Computed values

MgO2Zn (space group P-6m2) by DFT-PBE => cell volume V 46.39 Å³, number of formula units Z 1
CsAlAsH (space group P3m1) by DFT (LDA) => unit cell volume (4 atoms) 93.01 Å³
BiCs3Te3 (space group P2_13) by r²SCAN+rVV10 => conventional cell volume (28 atoms) 1376 Å³, volume per atom 49.13 Å³
Cs2H6RuTe (space group Imm2) by DFT-r2SCAN => unit cell volume (20 atoms) 397.4 Å³
C10H10Cl2CdN6O2 (space group P-1) by r²SCAN+D3(BJ)-ATM => unit cell volume 332.3 Å³, number of atoms in the cell 31
Ag2MgO4Si (space group I-4) by DFT-HSE06 => volume of the unit cell 209.3 Å³, number of formula units Z 2
Au4BaPd2 (space group I4/mmm) by DFT-PBEsol => unit cell volume 269.3 Å³, number of atoms in the cell 14
B1 mercury sulfide by DFT-PBEsol => cell volume V 162.0 Å³, number of atoms in the cell 8, volume per atom 20.25 Å³
hawleyite (cadmium sulfide) by PET-OMat-S (machine-learned potential) => unit cell volume (Z = 4) 209.1 Å³
Li7Sn2 (space group Cmmm) by rev-vdW-DF2 => cell volume (Z = 4) 656.0 Å³, volume per atom 18.22 Å³
B6W (space group Pmmm) by DFT-r2SCAN => volume of the conventional unit cell (7 atoms) 56.63 Å³
Cd3Mg2Se4Te2Zn (space group Cm) by r²SCAN+rVV10 => unit-cell volume 689.7 Å³, number of atoms in the cell 24